First-principles data

When SnRhCa (Pnma) is calculated with r²SCAN, the ΔE_f is -0.72 eV atom⁻¹.